First-principles data

tetragonal indium(II) oxide (I4/mmm, no. 139) by mBJ → theoretical difference between the lowest direct gap and the fundamental band gap in mBJ 0.00 eV